Computed values

crystal, symmetry, system, theory, remark, formation energy [eV]
NiTiP, Pnma, "neutral Ti monovacancy, under titanium-rich conditions", DFT (r2SCAN), -, 2.3
CrNb2Ta3C6, P3m1, "neutral Cr antisite on the Ta site (site 2 of 3), 48-atom host supercell, chemical potentials taken from the elemental phases", mBEEF, doubtful: it includes the strain energy of another functional's geometry, 1.7
Cu3AgLa2As4, P-4m2, "neutral As monovacancy (site 1 of 3), 30-atom host supercell, chemical potentials taken from the elemental phases", DFT (PBEsol), -, 0.8
Cu4Y4K2Se9, C2/m, "neutral K monovacancy, 38-atom host supercell, chemical potentials taken from the elemental phases", DFT-LDA, doubtful: it includes the strain energy of another functional's geometry, 3.0
InZn2AgTe4, I-42m, "neutral Zn monovacancy, under zinc-rich conditions", r2SCAN+rVV10, -, 2.1
PdPtTe3Se, -, "neutral Te monovacancy (site 1 of 3) in a sheet, 24-atom host supercell, chemical potentials taken from the elemental phases", PET-MAD-S 1.6 (machine-learned potential), doubtful: it includes the strain energy of another functional's geometry, 1.3
BiSrAs, Cmcm, "neutral Sr monovacancy, 30-atom host supercell, chemical potentials taken from the elemental phases", DFT-LDA, doubtful: it includes the strain energy of another functional's geometry, 3.8
RuLaK2O6, Fm-3m, "neutral K monovacancy, 30-atom host supercell, chemical potentials taken from the elemental phases", MS-PBEl, doubtful: it includes the strain energy of another functional's geometry, 3.5
In3Ga4AlSb8, Cm, "neutral Al-on-Ga antisite (site 3 of 4), 48-atom cell, from the pure elements", DFT (PBEsol), -, 0.0
Al2ZnGeN4, I-42m, "neutral N monovacancy, under nitrogen-rich conditions", DFT (r2SCAN), -, 4.7
Sc3Ag4Ge2, P31m, "neutral Ag interstitial, 27-atom cell, from the pure elements", r2SCAN+rVV10, doubtful: it includes the strain energy of another functional's geometry, 2.5
Ir2Ti3Ge3, P-62m, "neutral Ge monovacancy, 24-atom host supercell, chemical potentials taken from the elemental phases", DFT-LDA, doubtful: it includes the strain energy of another functional's geometry, 2.7
La2BaO4, Cmcm, "neutral La antisite on the Ba site, 28-atom host supercell, chemical potentials taken from the elemental phases", DFT (PBEsol), -, -0.2
hexagonal YPdAl, P-62m, "neutral Al vacancy, Al-rich", DFT (r2SCAN), -, 2.0
Nb5TaC3, R3, "neutral Nb antisite on the Ta site, 36-atom host supercell, chemical potentials taken from the elemental phases", hybrid DFT (HSE06), doubtful: it includes the strain energy of another functional's geometry, 0.2
Be12Au, I4/mmm, "neutral N interstitial, 52-atom cell, Au-rich", DFT (r2SCAN), -, 0.5
Cu4BiP10, R3m, "neutral P vacancy (site 2 of 4), 30-atom cell, from the pure elements", hybrid DFT (HSE06), doubtful: it includes the strain energy of another functional's geometry, 2.2
IrSc6O12, R-3, "neutral H interstitial, 38-atom host supercell, chemical potentials taken from the elemental phases", DFT (r2SCAN), -, -0.7
antiperovskite Mn3PdN, Pm-3m, "neutral Pd vacancy, Pd-rich", DFT (r2SCAN), -, 2.2
BiTlLi2Cl6, R-3, "neutral Cl monovacancy, 30-atom host supercell, chemical potentials taken from the elemental phases", r2SCAN+rVV10, doubtful: it includes the strain energy of another functional's geometry, 3.1
MnH2CPO6, C2/m, "neutral P vacancy, P-rich", r2SCAN+U, -, 9.4
Pb5Mg3S7Se, Cm, "neutral Se antisite on the Pb site (site 2 of 5), 48-atom host supercell, chemical potentials taken from the elemental phases", PET-OMAD-S (machine-learned potential), -, 2.1
Mo2TiGe6, C222, "neutral Ti antisite on the Ge site (next to 5 Ge, 2 Mo and 3 Ti), 36-atom host supercell, chemical potentials taken from the elemental phases", MACE-MPA-0 (machine-learned potential), -, -0.2
ordered Hf0.5Ti0.5V4Si3, C2, "neutral Si monovacancy (10-fold site), 32-atom host supercell, chemical potentials taken from the elemental phases", DFT (r2SCAN), -, 3.3